Simulation summary

Ca2MnTiO6 (space group P21/c)
functional: Boltzmann equation in the hybrid HSE06
remark: without scattering by spins
max-to-min anisotropy ratio of the phonon thermal conductivity at 300 K from HSE06 BTE calculations: 1.09
κL along the lowest-κ direction at 300 K (HSE06, BTE): 6.26 W/(m K)
Tr(κph)/3 at 300 K at the HSE06 level: 6.5 W/(m K)

hexagonal Ta3NbS6 (space group P6322, #182)
functional: Boltzmann equation in the hybrid HSE06
remark: without scattering by spins, k-mesh untested
max-to-min anisotropy ratio of the phonon thermal conductivity at 300 K from HSE06 BTE calculations: 2.54
κL along the lowest-κ direction at 300 K (HSE06, BTE): 16.46 W/(m K)
Tr(κph)/3 at 300 K at the HSE06 level: 33.4 W/(m K)